Calculated properties

Compound & Space group & Case & Theory & Result \\
\hline
orthorhombic CaZrO3 & Pnma & Nb on Zr's site & HSE06 & full width at half maximum of the emission band at room temperature for hole capture at charge 0 0.72 eV \\
ZrCuSiP & P4/nmm & - & HSE06 + spin-orbit coupling & σ/τ at zero doping and T = 300 K 240 ×10¹⁸ per Ω m s; σ/τ at zero doping and T = 600 K 240 ×10¹⁸ per Ω m s; σ/τ at zero doping and T = 900 K 230 ×10¹⁸ per Ω m s \\